Calculated properties

When TmRuGa3 [Pm-3m] is calculated with DFT-r2SCAN, the heat of formation is -0.64 eV/atom.
When InLuOSe2 [P4/nmm] is calculated with MACE-MPA-0 (machine-learned potential), the heat of formation is -1.81 eV/atom.
When Rb7N12Se [R-3] is calculated with DFT-r2SCAN, the heat of formation is -0.31 eV/atom.
We ran WC on Ba2AsTaO6 [Fm-3m] (remark: doubtful: it includes the strain energy of another functional's geometry) and found that its heat of formation is -2.55 eV/atom.